Calculated properties

compound, space group, system, method, remark, result
KH, -, "H diffusion via vacancies, rock-salt, q = +1", r²SCAN, -, "migration barrier (one hop, over the shortest distance, 4.00 Å) 0.43 eV"
LaAlO3, R-3c, "Br migration by the interstitial mechanism, rhombohedral, charge +1", r²SCAN, -, migration barrier (in all three dimensions) 1.55 eV
BeO, -, "Li interstitial migration, wurtzite, q = +1", CCSD(T) embedded in RPA+, this method missed its lab check, migration barrier (within the (0 0 1) plane) 1.48 eV
BaYCuTe3, Cmcm, "Cu migration by the interstitial mechanism, charge: 1, path: the easiest", HSE06 on a learned potential's paths, -, migration barrier 0.72 eV